Within r²SCAN, Ag5SiO4 in Pnnm is found to have an electric field gradient (EFG) V_zz at silicon nuclei of 0.69 ×10²¹ V/m² and an electric field gradient asymmetry η at the silicon nucleus of 0.46.
Within r²SCAN, V12PdSi3 in Pmmm is found to have an electric field gradient (EFG) V_zz at palladium nuclei of -2.89 ×10²¹ V/m², an electric field gradient asymmetry η at the palladium nucleus of 0.07, a Pd NQCC (absolute value) of 46.1 MHz and a highest zero-field quadrupole resonance frequency of the Pd nuclei of 13.8 MHz.
Ba6BiAs2Br3 in C2/m was studied in r²SCAN+rVV10, where its electric field gradient (EFG) V_zz at bismuth nuclei equals 13.1 ×10²¹ V/m², its electric field gradient asymmetry η at the bismuth nucleus equals 0.26, its Bi NQCC (absolute value) equals 134 MHz, its highest zero-field quadrupole resonance frequency of the Bi nuclei equals 22.2 MHz, its electric field gradient (EFG) V_zz at arsenic nuclei equals 3.21 ×10²¹ V/m² and its electric field gradient asymmetry η at the arsenic nucleus equals 0.23.
Within r²SCAN, lanthanum aluminum silicide (La5AlSi2) in I4/mcm is found to have an electric field gradient (EFG) V_zz at silicon nuclei of 2.68 ×10²¹ V/m².
Within r²SCAN, La2NiPd intermetallic in Amm2 is found to have an electric field gradient (EFG) V_zz at nickel nuclei of 1.88 ×10²¹ V/m², an electric field gradient asymmetry η at the nickel nucleus of 0.76, a Ni NQCC (absolute value) of 7.35 MHz, a highest zero-field quadrupole resonance frequency of the Ni nuclei of 4.02 MHz, an electric field gradient (EFG) V_zz at palladium nuclei of 6.82 ×10²¹ V/m² and an electric field gradient asymmetry η at the palladium nucleus of 0.86.
Zr3Ni in Pnma was studied in r²SCAN, where its electric field gradient (EFG) V_zz at nickel nuclei equals 6.81 ×10²¹ V/m², its electric field gradient asymmetry η at the nickel nucleus equals 0.04, its Ni NQCC (absolute value) equals 26.7 MHz and its highest zero-field quadrupole resonance frequency of the Ni nuclei equals 13.3 MHz.
Within r²SCAN, SrLaGa4 intermetallic in Immm is found to have an electric field gradient (EFG) V_zz at strontium nuclei of -2.26 ×10²¹ V/m², an electric field gradient asymmetry η at the strontium nucleus of 0.12, a Sr NQCC (absolute value) of 16.7 MHz, a highest zero-field quadrupole resonance frequency of the Sr nuclei of 2.78 MHz, an electric field gradient (EFG) V_zz at lanthanum nuclei of -3.78 ×10²¹ V/m² and an electric field gradient asymmetry η at the lanthanum nucleus of 0.08.
manganese indium aluminum telluride (MnInAlTe4) in I-4 was studied in r²SCAN+rVV10, where its electric field gradient (EFG) V_zz at manganese nuclei equals -0.49 ×10²¹ V/m², its electric field gradient asymmetry η at the manganese nucleus equals 0.02, its Mn NQCC (absolute value) equals 3.94 MHz, its highest zero-field quadrupole resonance frequency of the Mn nuclei equals 1.18 MHz, its electric field gradient (EFG) V_zz at indium nuclei equals -0.75 ×10²¹ V/m² and its electric field gradient asymmetry η at the indium nucleus equals 0.07.
Within r²SCAN, Ca3La2Ir2 intermetallic in C2/m is found to have an electric field gradient (EFG) V_zz at lanthanum nuclei of -3.19 ×10²¹ V/m², a La NQCC (absolute value) of 15.9 MHz and a highest zero-field quadrupole resonance frequency of the La nuclei of 3.36 MHz.
thulium nickel boride (TmNi4B) in P6/mmm was studied in r²SCAN, where its electric field gradient (EFG) V_zz at boron nuclei equals -0.61 ×10²¹ V/m², its electric field gradient asymmetry η at the boron nucleus equals 0.00, its B NQCC (absolute value) equals 0.600 MHz and its highest zero-field quadrupole resonance frequency of the B nuclei equals 0.300 MHz.
Within r²SCAN+rVV10, barium silver plutonium selenide (BaAgPuSe3) in Cmcm is found to have an electric field gradient (EFG) V_zz at silver nuclei of 2.47 ×10²¹ V/m², an electric field gradient asymmetry η at the silver nucleus of 0.98, an electric field gradient (EFG) V_zz at barium nuclei of -1.46 ×10²¹ V/m², an electric field gradient asymmetry η at the barium nucleus of 0.19, a Ba NQCC (absolute value) of 8.34 MHz and a highest zero-field quadrupole resonance frequency of the Ba nuclei of 4.19 MHz.
Within r²SCAN+rVV10, Ba3SiI2 in Fddd is found to have an electric field gradient (EFG) V_zz at silicon nuclei of 0.49 ×10²¹ V/m² and an electric field gradient asymmetry η at the silicon nucleus of 0.10.
TeSe in Fddd was studied in r²SCAN+rVV10, where its electric field gradient (EFG) V_zz at tellurium nuclei equals -97.0 ×10²¹ V/m², its electric field gradient asymmetry η at the tellurium nucleus equals 0.33, its electric field gradient (EFG) V_zz at selenium nuclei equals -51.9 ×10²¹ V/m² and its electric field gradient asymmetry η at the selenium nucleus equals 0.45.
Within r²SCAN+rVV10, Ra4AsI5 in Immm is found to have an electric field gradient (EFG) V_zz at arsenic nuclei of 4.94 ×10²¹ V/m², an electric field gradient asymmetry η at the arsenic nucleus of 0.77, an As NQCC (absolute value) of 37.2 MHz and a highest zero-field quadrupole resonance frequency of the As nuclei of 20.3 MHz.
Within r²SCAN, strontium bismuth manganese sulfide (Sr2BiMnS5) in Cmc2_1 is found to have an electric field gradient (EFG) V_zz at bismuth nuclei of -28.9 ×10²¹ V/m², an electric field gradient asymmetry η at the bismuth nucleus of 0.07, a Bi NQCC (absolute value) of 295 MHz, a highest zero-field quadrupole resonance frequency of the Bi nuclei of 49.2 MHz, an electric field gradient (EFG) V_zz at manganese nuclei of 8.74 ×10²¹ V/m² and an electric field gradient asymmetry η at the manganese nucleus of 0.56.
Al2CuIr2NiTi2 in P-4m2 was studied in r²SCAN, where its electric field gradient (EFG) V_zz at aluminum nuclei equals -0.16 ×10²¹ V/m², its electric field gradient asymmetry η at the aluminum nucleus equals 0.84, its Al NQCC (absolute value) equals 0.559 MHz and its highest zero-field quadrupole resonance frequency of the Al nuclei equals 0.152 MHz.
BaSrMgAg intermetallic in Amm2 was studied in r²SCAN, where its electric field gradient (EFG) V_zz at barium nuclei equals -1.16 ×10²¹ V/m², its electric field gradient asymmetry η at the barium nucleus equals 0.25, its Ba NQCC (absolute value) equals 6.61 MHz, its highest zero-field quadrupole resonance frequency of the Ba nuclei equals 3.34 MHz, its electric field gradient (EFG) V_zz at strontium nuclei equals 2.46 ×10²¹ V/m² and its electric field gradient asymmetry η at the strontium nucleus equals 0.64.
rubidium barium nickel fluoride (Rb3BaNi2F9) in P-3m1 was studied in r²SCAN+U, where its electric field gradient (EFG) V_zz at barium nuclei equals -20.0 ×10²¹ V/m², its electric field gradient asymmetry η at the barium nucleus equals 0.00, its Ba NQCC (absolute value) equals 114 MHz, its highest zero-field quadrupole resonance frequency of the Ba nuclei equals 57.0 MHz, its electric field gradient (EFG) V_zz at nickel nuclei equals 0.133 ×10²¹ V/m² and its electric field gradient asymmetry η at the nickel nucleus equals 0.00.
Ca8Sb5P in I-4 was studied in r²SCAN+rVV10, where its electric field gradient (EFG) V_zz at phosphorus nuclei equals 2.10 ×10²¹ V/m² and its electric field gradient asymmetry η at the phosphorus nucleus equals 0.00.
Within r²SCAN+U, Fe2H3P3O9 in P6_3/m is found to have an electric field gradient (EFG) V_zz at phosphorus nuclei of -2.62 ×10²¹ V/m² and an electric field gradient asymmetry η at the phosphorus nucleus of 0.29.
SrPd2Si2 in Fddd was studied in r²SCAN, where its electric field gradient (EFG) V_zz at strontium nuclei equals -3.10 ×10²¹ V/m², its electric field gradient asymmetry η at the strontium nucleus equals 0.70, its Sr NQCC (absolute value) equals 22.9 MHz, its highest zero-field quadrupole resonance frequency of the Sr nuclei equals 3.66 MHz, its electric field gradient (EFG) V_zz at palladium nuclei equals -4.59 ×10²¹ V/m² and its electric field gradient asymmetry η at the palladium nucleus equals 0.89.
Within r²SCAN, lanthanum copper aluminum germanide (LaCu2AlGe) in P4/nmm is found to have an electric field gradient (EFG) V_zz at lanthanum nuclei of 6.58 ×10²¹ V/m², an electric field gradient asymmetry η at the lanthanum nucleus of 0.00, a La NQCC (absolute value) of 32.8 MHz, a highest zero-field quadrupole resonance frequency of the La nuclei of 7.03 MHz, an electric field gradient (EFG) V_zz at aluminum nuclei of -1.41 ×10²¹ V/m² and an electric field gradient asymmetry η at the aluminum nucleus of 0.00.
cesium sodium thallium iodide (Cs2NaTlI4) in P2/m was studied in r²SCAN+rVV10, where its electric field gradient (EFG) V_zz at sodium nuclei equals 0.174 ×10²¹ V/m², its electric field gradient asymmetry η at the sodium nucleus equals 0.08, its Na NQCC (absolute value) equals 0.439 MHz, its highest zero-field quadrupole resonance frequency of the Na nuclei equals 0.220 MHz, its electric field gradient (EFG) V_zz at thallium nuclei equals 3.35 ×10²¹ V/m² and its electric field gradient asymmetry η at the thallium nucleus equals 0.58.
Within r²SCAN, magnesium bismuth nitride (Mg3BiN) in C2/m is found to have an electric field gradient (EFG) V_zz at bismuth nuclei of -66.7 ×10²¹ V/m², an electric field gradient asymmetry η at the bismuth nucleus of 0.59, a Bi NQCC (absolute value) of 680 MHz and a highest zero-field quadrupole resonance frequency of the Bi nuclei of 110 MHz.